Computed values

Calculations on N2STi2 (010) [Cmc21] (11.8 Å thick film) with DFT (r2SCAN) yield a surface electron affinity of 4.0 eV.

With hybrid DFT (HSE06), we obtain for FeLa3MnS7 (10-10) [P63] (top layer half a plane of Mn, then S, from the bulk band edges) a surface electron affinity of 3.0 eV.

Calculations on the (10-11) surface of MgNi4O8 [R-3m] (ending in 2 O over 2 Ni, from the bulk band edges) with r²SCAN+U yield a surface electron affinity of 7.0 eV.

Calculations on delafossite copper aluminum oxide (01-18) [R-3m] (top layer O, then CuAl, from the bulk band edges) with DFT (r2SCAN) yield a surface electron affinity of 2.8 eV.

Calculations on the (10-10) surface of Tb3WO6(BO3) [P63] (ending in O over O and O, from the bulk band edges) with DFT (r2SCAN) (remark: 4f levels left out) yield a surface electron affinity of 3.6 eV.

With hybrid DFT (HSE06), we obtain for orthorhombic vanadyl sulfate (011) (top layer half a plane of O, then S, half a plane of O and 2 O, from the bulk band edges) a surface electron affinity of 6.6 eV.